Task: estimate the GGA-PBEsol result for A15 V3Au (space group Pm-3n) (-2.4% biaxial strain in the (001) plane).
Answer: lowest q = 0 optical phonon frequency ν_opt (minus sign if imaginary) 64.70 cm-1